Computed values

At the r²SCAN level, Cu3PtCo4O8 (R-3m) shows a mixing enthalpy with respect to R-3m PtCoO2 and R-3m CuCoO2 of 30.99 meV/atom.